DFT results

At the GGA-PBEsol level, orthorhombic MgNiIn in Pnma shows a volume of the unit cell of 221.2 Å³ and a number of formula units Z of 4. At the r²SCAN level, tetragonal MgWNi₆ in P4/mmm shows a conventional cell volume (8 atoms) of 92.96 Å³.